First-principles data

Compound  Space group  Theory  Computed band gap [eV]
thallium scandium uranium telluride Tl3Sc2UTe6  C2/m  DFT-HSE06  0.85